DFT results

r²SCAN predicts that Sr2YPt4Zn3 (P-4m2) has a maximum ρλ over the transport axes of 20.8 ×10⁻¹⁶ Ω m².

r²SCAN gives intermetallic Zr₄Ni₂In₅ (#10) a maximum ρλ over the transport axes of 38.3 ×10⁻¹⁶ Ω m².

r²SCAN predicts that Mn5Rh6Ge (Immm) has a maximum ρλ over the transport axes of 50.4 ×10⁻¹⁶ Ω m².

r²SCAN predicts that intermetallic Zr₂MoIn (#123) has a maximum ρλ over the transport axes of 21.8 ×10⁻¹⁶ Ω m².

r²SCAN predicts that intermetallic Ba₃Pt₂ (#167) has a maximum ρλ over the transport axes of 50.9 ×10⁻¹⁶ Ω m² and a charge-current spin polarization P_j of -25 %.

r²SCAN gives intermetallic Zr₄AuZn₅ (#12) a maximum ρλ over the transport axes of 33.5 ×10⁻¹⁶ Ω m².

r²SCAN gives LiCu₂Se₂ (lithium copper selenide) (#164) a maximum ρλ over the transport axes of 25.2 ×10⁻¹⁶ Ω m².

r2SCAN+rVV10 predicts that TiV₃Se₈ (titanium vanadium selenide) (#166) has a maximum ρλ over the transport axes of 436 ×10⁻¹⁶ Ω m² and a charge-current spin polarization P_j of -33 %.